Computed values

* CoSi(BO3)2 (R-3), at 300 K: r2SCAN+U 50% thermal conductivity accumulation frequency 126 cm⁻¹, 90% thermal conductivity accumulation frequency 324 cm⁻¹
* rhombohedral Y2SH4 (R-3m, No. 166): r²SCAN frequency of the lowest Γ-point optical mode (negative values denote imaginary frequencies) 113.5 cm⁻¹, one-third of the trace of the high-frequency dielectric tensor 6.986, directionally averaged long-wavelength refractive index 2.643